formula; symmetry; method; result
O₆Pt₃Sr; Cmmm; MACE-MPA-0 (machine-learned potential); "unit cell volume 254.6 Å³; number of atoms in the cell 20"
GaB4As4Sb; I-4; DFT-PBEsol; unit cell volume (Z = 2) 318.2 Å³
InGaBP3; P3m1; DFT-PBEsol; unit cell volume (Z = 1) 112.6 Å³
In₂La₂NiPt₃; P3m1; DFT-r2SCAN; conventional cell volume (Z = 1) 174.2 Å³
AgAu₂Mg₃Pd₆; C2/m; DFT-PBEsol; conventional cell volume (24 atoms) 372.0 Å³
rutile-type manganese difluoride; -; r2SCAN0; unit cell volume (6 atoms) 77.52 Å³
AlCuGeS₄; I-4; DFT-r2SCAN; "conventional cell volume 285.6 Å³; number of formula units Z 2"
K₂O₄Tc; I4/mmm; DFT-HSE06; "cell volume V (Z = 2) 203.1 Å³; volume per atom 14.51 Å³"